Formula & Symmetry & System & Method & Remark & Result \\
\hline
Cs4VTe4 & P42/nmc, #137 & - & r2SCAN+rVV10 & - & EFG V_zz (Cs) 3.60 ×10²¹ V/m²; EFG asymmetry parameter η at the Cs site 0.05; magnitude of e²qQ/h at the Cs site 0.298 MHz; position of the highest-frequency peak in the cesium NQR spectrum 0.064 MHz; EFG V_zz (V) -5.54 ×10²¹ V/m²; EFG asymmetry parameter η at the V site 0.00 \\
Sc6VBi2 & P-62m, #189 & - & DFT-r2SCAN & - & saturation magnetization 0.002 T; spin polarisation P(E_F) 71 % \\
La8Ir5Pt & I-4, #82 & - & DFT-r2SCAN & - & 5d-projected electron count per Pt site in the occupied bands 9.0; centroid of the occupied Pt 5d PDOS (E_F = 0) -3.38 eV \\
ZrTiSn & I4/mmm, #139 & - & DFT-r2SCAN & - & EFG V_zz (Zr) -4.86 ×10²¹ V/m²; EFG asymmetry parameter η at the Zr site 0.00; magnitude of e²qQ/h at the Zr site 20.7 MHz; position of the highest-frequency peak in the zirconium NQR spectrum 6.21 MHz; EFG V_zz (Ti) 0.96 ×10²¹ V/m²; EFG asymmetry parameter η at the Ti site 0.36 \\
AlGaAs (Al fraction 0.75)/InGaAs (In fraction 0.25) interface, strained to AlAs (001) & - & - & HSE06 with spin–orbit coupling & - & CBO (In0.25Ga0.75As − Al0.75Ga0.25As) -0.508 eV; VBO (Al0.75Ga0.25As − In0.25Ga0.75As) -0.523 eV; computed E_g(Al0.75Ga0.25As) 1.97 eV; computed E_g(In0.25Ga0.75As) 0.940 eV \\
Cu2CdGeSeTe3 & Cm, #8 & under biaxial strain of +1.5% in the (001) plane, other dimensions fixed & MACE-MPA-0 (machine-learned potential) & - & lowest q = 0 optical phonon frequency ν_opt (minus sign if imaginary) 47.53 cm^-1 \\
Ta2V3Fe & R-3m, #166 & - & DFT-r2SCAN & without LO-TO splitting & highest optical phonon frequency at Γ 416 cm^-1 \\
Ba2Sb2O7 & Imma, #74 & - & DFT-HSE06 & - & computed min. direct gap 3.21 eV; computed band gap including spin-orbit coupling 2.86 eV; computed minimum direct band gap with spin-orbit coupling 3.21 eV \\
RbNaAuAs & P21/m, #11 & - & DFT-HSE06 & - & computed min. direct gap 1.40 eV; computed band gap including spin-orbit coupling 0.86 eV; computed minimum direct band gap with spin-orbit coupling 1.25 eV \\
rutile TiO2 & P42/mnm & interstitial Mg & r2SCAN with HSE06 band edges & further charges may be stable & unpaired electron number in the q = +2 state 0.00; unpaired electron number in the q = +1 state 1 \\
Sr6CaZr(BO3)6 & R-3 & self-trapped hole & DFT-r2SCAN & - & polaron stabilization energy 1.06 eV; level position above the VBM 2.52 eV; energy cost of the lattice distortion 1.46 eV \\
C12H12Br2CuN2 & C2/c, #15 & - & r2SCAN+rVV10 & - & 2p-projected electron count per N site in the occupied bands 3.5; N 2p-band center vs. VBM (occupied states) -5.19 eV; 1s-projected electron count per H site in the occupied bands 0.7; H 1s-band center vs. VBM (occupied states) -5.93 eV; 3d-projected electron count per Cu site in the occupied bands 9.4; Cu 3d-band center vs. VBM (occupied states) -2.15 eV \\